tetragonal Mg$_{32}$BeV$_{7}$O$_{40}$ (magnesium beryllium vanadium oxide) in P4/m, tetragonal by r2SCAN+U → cell volume V (Z = 1) 751.2 Å³
monoclinic Ba$_{2}$AgIn$_{2}$O$_{6}$ (barium silver indium oxide) in C2/m, monoclinic by r2SCAN → unit cell volume 441.0 Å³, number of formula units Z 2
monoclinic AgBi$_{3}$CaRhTi in P2$_{1}$/m, monoclinic by r2SCAN → conventional cell volume (42 atoms) 1062 Å³, volume per atom 25.29 Å³
orthorhombic CaMnSnO$_{4}$ (calcium manganese tin oxide) in Pmc2$_{1}$, orthorhombic by r2SCAN+U → volume of the unit cell 336.8 Å³, number of formula units Z 4
orthorhombic Sr$_{2}$BiSe$_{4}$ (strontium bismuth selenide) in Pbam, orthorhombic by r2SCAN+rVV10 → unit cell volume (Z = 2) 414.8 Å³
triclinic lead(II) sulfide (PbS) in P$\bar{1}$, triclinic by r2SCAN+rVV10 → volume of the unit cell (Z = 20) 1064 Å³
orthorhombic In$_{3}$Ga$_{5}$As$_{8}$ (indium gallium arsenide) in Amm2, orthorhombic by GFN1-xTB (tight binding) (remark: doubtful: the cell isn't fully relaxed) → unit cell volume 782.7 Å³, number of formula units Z 2
monoclinic PdTi$_{39}$N$_{40}$ (palladium titanium nitride) in Cm, monoclinic by r2SCAN → cell volume 1526 Å³, number of atoms in the cell 160, volume per atom 9.540 Å³
CuAu-ordered copper indium telluride in P$\bar{4}$m2, tetragonal by PET-OMAD-S (machine-learned potential) → unit cell volume (Z = 1) 119.1 Å³, volume per atom 29.77 Å³
NaDyTe2 in R-3m by r2SCAN+rVV10 → volume of the unit cell (hexagonal axes, 12 atoms) 370.9 Å³
orthorhombic BrCsI$_{2}$Pb in Pnma, orthorhombic by r2SCAN → unit cell volume (20 atoms) 920.4 Å³, volume per atom 46.02 Å³
orthorhombic K$_{2}$Pd$_{3}$S$_{4}$ (potassium palladium sulfide) in Fddd, orthorhombic by r2SCAN → unit cell volume (72 atoms) 1691 Å³
rhombohedral ferric sulfide (Fe$_{2}$S$_{3}$) in R$\bar{3}$c, rhombohedral by PBE → unit cell volume (hexagonal axes) 416.5 Å³, number of atoms in the cell 30, volume per atom 13.88 Å³
hexagonal BaPdAs (barium palladium arsenide) in P6$_{3}$/mmc, hexagonal by r2SCAN+rVV10 → cell volume V 154.6 Å³, number of formula units Z 2, volume per atom 25.76 Å³
rhombohedral BiSSbTe$_{2}$ in R3m, rhombohedral by r2SCAN+D3(BJ) → unit cell volume (hexagonal axes, Z = 6) 917.1 Å³
Sr2AlSn in P21/m by r2SCAN → cell volume 273.2 Å³, number of atoms in the cell 8
tetragonal Ba$_{2}$STe in P4/mmm, tetragonal by HSE06 → cell volume V 154.4 Å³, number of formula units Z 1, volume per atom 38.61 Å³
tetragonal Al$_{4}$Ga$_{2}$P$_{3}$Sb$_{3}$ in P$\bar{4}$m2, tetragonal by HSE06 → volume of the conventional unit cell 294.1 Å³, number of atoms in the cell 12
Ag2In2SeTe3 in Amm2 by PBEsol → volume of the conventional unit cell 1013 Å³, number of atoms in the cell 32
cubic Cd$_{2}$Cr$_{3}$IrS$_{8}$ (cadmium chromium iridium sulfide) in P4$_{3}$32, cubic by r2SCAN → conventional cell volume (Z = 4) 1082 Å³
NbRu2Al in Fm-3m by r2SCAN → volume of the unit cell 233.2 Å³, number of formula units Z 4
Ge3Te2Se in P-3m1 by r2SCAN+rVV10 → unit cell volume 147.5 Å³, number of atoms in the cell 6
orthorhombic F$_{3}$IPdRb$_{2}$ in Amm2, orthorhombic by PBEsol → volume of the conventional unit cell 322.8 Å³, number of atoms in the cell 14, volume per atom 23.06 Å³
NaSrHg2 in Fm-3m by r2SCAN → unit-cell volume (16 atoms) 454.3 Å³, volume per atom 28.40 Å³
Fe2CoNi in P4/mmm by PET-OMat-S (machine-learned potential) (remark: doubtful: it relaxed to a cell whose proportions differ from the given one's by over 8%) → unit cell volume 45.51 Å³, number of atoms in the cell 4
LaCuSe2 in P21/c by r2SCAN → unit cell volume 373.8 Å³, number of formula units Z 4
monoclinic intermetallic AlNb$_{2}$W$_{5}$ in Pm, monoclinic by HSE06 → cell volume V (8 atoms) 129.3 Å³
LaRhAs in I41md by SevenNet-l3i5 (machine-learned potential) → volume of the conventional unit cell 267.1 Å³, number of formula units Z 4
trigonal barium manganese arsenide (BaMn$_{2}$As$_{2}$) in P$\bar{3}$m1, trigonal by r2SCAN+rVV10 → unit-cell volume (Z = 1) 123.5 Å³
Y3RuTl3Ge2 in P-62m by PBEsol → conventional cell volume (Z = 1) 199.1 Å³
rhombohedral ordered In$_{0.8}$Ga$_{0.2}$Sb$_{0.4}$As$_{0.6}$ in R3m, rhombohedral by vdW-DF-C09 → volume of the conventional unit cell (hexagonal axes, 30 atoms) 911.8 Å³, volume per atom 30.39 Å³
cubic Sc$_{6}$In$_{2}$N (scandium indium nitride) in Fm$\bar{3}$m, cubic by r2SCAN+rVV10 → unit cell volume (Z = 4) 723.2 Å³, volume per atom 20.09 Å³